[r2SCAN+rVV10 shifted to the HSE06 gap] Ba₃TiS₅ (space group #140): index of refraction at 589 nm for light polarized perpendicular to the c-axis = 2.55, RI at 589 nm (along c) = 2.64